Calculated properties

formula  symmetry  functional  remark  result
Ta6AlSn  Pm-3  r²SCAN  -  unit cell volume 143.9 Å³; number of atoms in the cell 8
Mg2CoO4  P4_122  r²SCAN+U  -  unit cell volume (28 atoms) 273.0 Å³
Mg3ZnTe4  Pmm2  r²SCAN  -  unit cell volume 259.6 Å³; number of formula units Z 1
P11H3  Cm  r²SCAN+rVV10  -  unit cell volume (Z = 2) 534.5 Å³
Zn2ScTi2TaO10  P2_1/c  r²SCAN  -  unit cell volume 773.1 Å³; number of formula units Z 4
KBiNb2O6  Amm2  PBEsol  -  unit cell volume 263.0 Å³; number of atoms in the cell 20
Sr4ZrGe3O12  Im-3m  r²SCAN  -  unit cell volume 470.0 Å³; number of atoms in the cell 40
BaAuCu  P-6m2  vdW-DF2  -  unit cell volume (3 atoms) 88.89 Å³
Cu2CSe3  C2  r²SCAN+rVV10  -  unit cell volume 1374 Å³; number of atoms in the cell 72; volume per atom 19.09 Å³
rock-salt NaF  Fm-3m  RPBE  -  unit cell volume 113.2 Å³; number of formula units Z 4
TiV2NbO8  Pm  PBEsol  -  unit cell volume (Z = 1) 201.6 Å³; volume per atom 16.80 Å³
indium monotelluride  R3m  r²SCAN+rVV10  -  unit cell volume (hexagonal axes, Z = 6) 429.1 Å³
CaMn2Bi2  P-3m1  HSE06  not the ground state  unit cell volume (5 atoms) 147.7 Å³; volume per atom 29.54 Å³
La2Th4O11  Cm  r²SCAN  -  unit cell volume 543.7 Å³; number of formula units Z 2
SrRh2Ge4  P4/mmm  r²SCAN  -  unit cell volume 143.7 Å³; number of atoms in the cell 7; volume per atom 20.53 Å³
Pt2Ag2Au5  P-1  r²SCAN  -  unit cell volume 151.7 Å³; number of formula units Z 1; volume per atom 16.85 Å³
La2AgN2O  C2/m  PBEsol  -  unit cell volume 391.3 Å³; number of atoms in the cell 24; volume per atom 16.30 Å³
Sb2CO5  Imm2  LDA  -  unit cell volume (16 atoms) 200.3 Å³
CdZnTe2  P-4m2  PBEsol  -  unit cell volume (4 atoms) 123.9 Å³; volume per atom 30.98 Å³
ordered Ta0.5Nb0.5C  P-6m2  LDA  -  unit cell volume 42.99 Å³; number of atoms in the cell 4
SrAl2P2  P6_3/mmc  r²SCAN  -  unit cell volume (Z = 2) 228.0 Å³
Hf4Ni7Ge6  Im-3m  SevenNet-0 (machine-learned potential)  -  unit cell volume 487.9 Å³; number of atoms in the cell 34; volume per atom 14.35 Å³
Mg7InSn2  I4/mmm  PBEsol  -  unit cell volume 483.8 Å³; number of formula units Z 2
Na4YNp3Se8  R-3m  r²SCAN+rVV10  -  unit cell volume (hexagonal axes) 1261 Å³; number of formula units Z 3
LiYZrON2  P3m1  r²SCAN+rVV10  -  unit cell volume 73.74 Å³; number of atoms in the cell 6; volume per atom 12.29 Å³
Co3NiV2Si6  Fmm2  AM05  -  unit cell volume 613.7 Å³; number of formula units Z 4; volume per atom 12.78 Å³
In4N2PSb  P3m1  r²SCAN+D3(BJ)-ATM  -  unit cell volume (Z = 1) 174.6 Å³
InCr2BS6  P21/m  r²SCAN+rVV10  -  unit cell volume 379.4 Å³; number of formula units Z 2
c-Zr3N4  I-43d  PBEsol  -  unit cell volume 301.1 Å³; number of atoms in the cell 28
Ti2Sb  P63/mmc  WC  -  unit cell volume 105.8 Å³; number of formula units Z 2; volume per atom 17.63 Å³
ordered WVS2.5Te1.5  Cm  r²SCAN+D3(BJ)  -  unit cell volume (24 atoms) 486.1 Å³; volume per atom 20.26 Å³
FeCo4Pt5  Pmmm  EAM (force field)  -  unit cell volume 128.7 Å³; number of atoms in the cell 10; volume per atom 12.87 Å³